According to r2SCAN+rVV10, PdSb₃ (space group Im3̄, no. 204) has an elastic constant C11 of 135 GPa, an elastic constant C12 of 52.5 GPa and an elastic constant C44 of 24.4 GPa.

According to r2SCAN, GaScO₃ (space group P6₃/mmc, no. 194) has a V/N of 11 Å3/atom.

At the r2SCAN level, Tb(SeO3)Cl (space group Pnma) shows an ωLO,max of 908 cm⁻¹.

At the BEEF-vdW level, a substitutional boron impurity at the carbon site (site 1 of 4) in ordered Si₃.₅Ge₁.₅C₂ (space group P1, no. 1) (1 in 8) shows a density of states N(E) averaged over approximately EF ± 0.4 eV of 0.118 states/eV per atom.